Within r2SCAN, Zn3MoO6 (R3) is found to have a pressure derivative of the average refractive index (dn/dP) of 19.55 10⁻³ per GPa, a maximum stress-optic coefficient of 59.84 per TPa, a maximum acousto-optical figure of merit n⁶p²/(ρv³) for longitudinal sound waves of 47.95 10⁻¹⁵ s³/kg and a largest Brillouin scattering figure of merit n⁷p²/ρv of 1840.3 10⁻⁹ m² s/kg.